DFT results

RbLuHfO4 in No. 62 | HSEsol | cell volume V (28 atoms) 395.4 Å³
WPdSi in No. 62 | SCAN+rVV10 (remark: doubtful: it relaxed to a cell whose proportions differ from the given one's by over 8%) | unit cell volume 170.7 Å³ | number of atoms in the cell 12 | volume per atom 14.22 Å³
Mn3NCl3 in No. 221 | PW91+U | unit-cell volume 128.0 Å³ | number of atoms in the cell 7 | volume per atom 18.28 Å³
SbAgSn2Bi2 in No. 187 | DFT (PBE) | unit-cell volume (Z = 1) 166.7 Å³
InSnO2 in R-3m | SevenNet-0 (machine-learned potential) | cell volume V (hexagonal axes, 12 atoms) 198.2 Å³
Nb4VRu in No. 65 | DFT (PBEsol) | conventional cell volume 191.6 Å³ | number of atoms in the cell 12
CsLuCdTe3 in No. 63 | DFT (r2SCAN) | unit cell volume (24 atoms) 900.7 Å³
Ta2Pd in No. 129 | DFT (r2SCAN) | unit cell volume 101.5 Å³ | number of formula units Z 2
La4Ir3Zn in No. 25 | PET-OMat-S (machine-learned potential) | unit-cell volume (Z = 1) 200.1 Å³
CsRb2K2ReO6 in No. 12 | DFT (r2SCAN) | unit cell volume 440.6 Å³ | number of atoms in the cell 24
RaAgSF in No. 129 | DFT (PBEsol) | conventional cell volume (Z = 2) 171.1 Å³
Be2As2O7 in P1 | r²SCAN+rVV10 | unit cell volume 130.6 Å³ | number of formula units Z 1 | volume per atom 11.87 Å³
BaSrW2O8 in No. 119 | r²SCAN+rVV10 | unit-cell volume 428.4 Å³ | number of formula units Z 2 | volume per atom 17.85 Å³
Zr6GeP2 in No. 189 | r²SCAN+SOC | conventional cell volume (Z = 1) 173.3 Å³ | volume per atom 19.25 Å³
Li2AuGa in No. 216 | DFT (PBE) | volume of the conventional unit cell 243.2 Å³ | number of atoms in the cell 16
wurtzite cadmium sulphide | DFT (LDA) | cell volume 96.30 Å³ | number of atoms in the cell 4
Ta2O5 in Cmmm | SevenNet-0+D3(BJ) (machine-learned potential) | cell volume V (14 atoms) 196.1 Å³
Nd3CuO6 in No. 12 | DFT (r2SCAN) | unit-cell volume (Z = 2) 307.4 Å³ | volume per atom 15.37 Å³
Mo3Se2S4 in No. 63 | DFT (r2SCAN) | volume of the unit cell 718.9 Å³ | number of atoms in the cell 36
MoP (molybdenum phosphide) in No. 62 | PET-OMAD-S (machine-learned potential) | unit cell volume 113.4 Å³ | number of formula units Z 4
Sr2AlBiO6 in No. 87 | vdW-DF-cx | volume of the conventional unit cell 253.6 Å³ | number of formula units Z 2 | volume per atom 12.68 Å³
CaBiZnVO6 in No. 40 | DFT (r2SCAN) | unit-cell volume 586.8 Å³ | number of atoms in the cell 40
Si3As4 in No. 176 | DFT (r2SCAN) | cell volume V 346.8 Å³ | number of formula units Z 2 | volume per atom 24.77 Å³
Bi2Sb2S3Te3 in P2/m | BEEF-vdW | unit cell volume 324.0 Å³ | number of atoms in the cell 10
TaNi in No. 63 | PET-OMat-S (machine-learned potential) | conventional cell volume (8 atoms) 116.3 Å³
BaNiVS3 in No. 63 | DFT (r2SCAN) | volume of the conventional unit cell (24 atoms) 478.8 Å³
Ta3TiSi4 in No. 69 | PW91 | unit cell volume (32 atoms) 502.5 Å³
Sr2SnSe5 in No. 18 | LAK | volume of the unit cell 1850 Å³ | number of atoms in the cell 64 | volume per atom 28.90 Å³
CoRuP in No. 62 | DFT (r2SCAN) | unit cell volume (Z = 4) 151.2 Å³ | volume per atom 12.60 Å³
Zn3ScN3 in No. 194 | DFT (r2SCAN) | cell volume V (14 atoms) 159.7 Å³
CsBr3 in R-3m | DFT (r2SCAN) | unit cell volume (hexagonal axes) 458.3 Å³ | number of formula units Z 3
HfZrPtSe3STe2 in Cm | BEEF-vdW | unit-cell volume 495.5 Å³ | number of atoms in the cell 18